Task: estimate the r2SCAN+rVV10 with HSE06 band edges result for the N$_{Se}$ defect in indium(III) selenide (Cc) (site 4a at 0.14 0.27 0.9) (remark: further charges may be stable).
Answer: emission linewidth at 300 K for electron capture by the 0 charge state 0.35 eV

Task: estimate the r2SCAN with HSE06 band edges result for O vacancy in Na5Pr4Si4O16F (I-4) (site 8g at 0.2 0.77 0.05) (remark: further charges may be stable).
Answer: luminescence band width at 300 K for capture of a hole by the defect with charge 0 0.76 eV

Q: What does r2SCAN with HSE06 band edges give for the V$_{S}$ defect in sodium thiosulfate (P2$_1$/c) (site 4e at 0.29 0.1 0.48)?
A: The luminescence band width at 300 K for capture of a hole by the defect with charge -1 is 0.85 eV.

Task: estimate the r2SCAN+rVV10 with HSE06 band edges result for the As$_{Se}$ defect in arsenic triselenide (P$\bar{1}$) (site 2i at 0.23 0.38 0.24).
Answer: emission linewidth at 300 K for electron capture by the 0 charge state 0.27 eV

Task: estimate the r2SCAN with HSE06 band edges result for In on Sn's site in HfSnSi2O7 (C2).
Answer: luminescence band width at 300 K for capture of a hole by the defect with charge -1 0.71 eV

Task: estimate the r2SCAN+rVV10 with HSE06 band edges result for the Cl$_{Se}$ defect in gallium selenide (C2/m) (site 4i at 0.04 0 0.33).
Answer: luminescence band width at 300 K for capture of a hole by the defect with charge -1 0.50 eV

Task: estimate the r2SCAN with HSE06 band edges result for Tb on La's site in rhombohedral LaOF (R-3m) (remark: further charges may be stable).
Answer: emission linewidth at 300 K for electron capture by the +1 charge state 0.74 eV

Task: estimate the r2SCAN+rVV10 with HSE06 band edges result for the V$_{F}$ defect in SnNbF$_7$ (P2$_1$/m) (site 2e at 0.38 0.25 0.42) (remark: By its imaginary polar vibration the perfect crystal would distort at 0 K, and these numbers are for the undistorted form).
Answer: luminescence band width at 300 K for capture of a hole by the defect with charge 0 0.73 eV

Q: What does r2SCAN with HSE06 band edges give for the V$_{Ti}$ defect in tetragonal perovskite barium titanate (remark: By its imaginary polar vibration the perfect crystal would distort at 0 K, and these numbers are for the undistorted form)?
A: The emission linewidth at 300 K for electron capture by the +1 charge state is 0.80 eV.

Q: What does r2SCAN with HSE06 band edges give for K on Ba's site in BaBi2B4O10 (P21/c) (remark: further charges may be stable)?
A: The emission linewidth at 300 K for electron capture by the 0 charge state is 0.77 eV.

Task: estimate the HSE06 result for C on N's site in GaAl7N8 (Cm) (site 2a at 0.81 0 1).
Answer: emission linewidth at 300 K for electron capture by the 0 charge state 0.58 eV

Q: What does r2SCAN with HSE06 band edges give for the Y$_{Ba}$ defect in barium tungstate-II (site 4e at 0.5 0.56 0.85) (remark: further charges may be stable)?
A: The luminescence band width at 300 K for capture of a hole by the defect with charge 0 is 0.70 eV.